DFT results

Crystal, Symmetry, System, Functional, Result
SrMg3Zn2, C2/m, -, DFT-r2SCAN, cell volume per atom 24.1 Å³ per atom
Ag8Te3Se, P1, -, DFT-r2SCAN, C11 63.4 GPa; C12 24.9 GPa; C13 40.5 GPa; C22 60.5 GPa; C23 34.8 GPa; C33 68.3 GPa
Y2Ba3O6, I4/mmm, Zr substituting for Y (Zr_Y), DFT-HSE06, E(+/0) - E_VBM 3.47 eV; E_CBM - E(+/0) 0.51 eV
RhCo3Zr4, Pm, "(012) surface, terminated by 2 Co, with 2 Zr beneath", DFT-r2SCAN, work function φ 3.99 eV